Within DD-RSH-CAM, a V_S center in orthorhombic silver indium sulfide (Wyckoff position 4a (0.09, 0.13, 0.38)) is found to have an E(0/2+) - E_VBM of 0.92 eV and an E_CBM - E(0/2+) of 1.19 eV.
Within LDA, a Sb_P center (3-fold site) in Ca3Cu2Zn2P4 (space group P-3m1, No. 164) (1 out of 12) is found to have a calculated occupied-unoccupied gap of 0.000 eV.
Within PBEsol, Sr2AuCu (space group Fm-3m, No. 225) is found to have a formation energy from the elements of -0.29 eV/atom.
Within r2SCAN, TiMn4Al3 (space group P4/mmm, No. 123) is found to have a mean Bader basin volume V_Bader of Ti of 10.8 Å3, a mean Bader basin volume V_Bader of Mn of 16.4 Å3 and a mean Bader basin volume V_Bader of Al of 12.4 Å3.
Within r2SCAN, CaNi4Ge2 (space group P42/mnm) is found to have an Im ε_inter at ħω = 0.5 eV of 67, an Im ε_inter at ħω = 0.75 eV of 42, an Im ε_inter at ħω = 1 eV of 35, an Im ε_inter at ħω = 1.25 eV of 38, an Im ε_inter at ħω = 1.5 eV of 29 and an Im ε_inter at ħω = 2 eV of 16.
Sr2IrO4 (space group I41/acd) was studied in r2SCAN, where its unscreened intraband plasma energy equals 2.33 eV, its minimum principal-axis bare plasma energy ħω_p,min equals 0.20 eV, its energy of the lowest-lying plasmon equals 1.22 eV, its width of the transparency window above the plasmon equals 0.69 eV, its solar absorptance αs (opaque) equals 74 % and its luminous transmittance of a 10 nm thick film equals 69 %.
Fe5Ga2Al (space group I4/mmm, No. 139) was studied in r2SCAN, where its Drude plasma energy ħΩ_p equals 5.56 eV, its vF,rms equals 5.17 ×10⁵ m/s, its ρ0 × λ equals 11.2 ×10⁻¹⁶ Ω m², its ωp,min equals 4.70 eV, its ωp,max equals 5.95 eV and its product of resistivity and electron mean free path along the most favourable axis equals 10.1 ×10⁻¹⁶ Ω m².
SiSe2 (space group P-3m1) was studied in HSE06+D3(BJ), where its calculated minimum direct band gap equals 1.978 eV and its energy per atom referenced to the I-42d structure equals 50.92 meV atom⁻¹.